{"compound": "Fe4C13O12S4", "space_group": "P-1, triclinic", "method": "r²SCAN+rVV10", "magnetic moment per formula unit [μB]": 0.00}
{"compound": "ErCs3Te3", "space_group": "C2/m, monoclinic", "method": "r²SCAN+rVV10", "remark": "4f moments left out", "magnetic moment per formula unit [μB]": 0.00}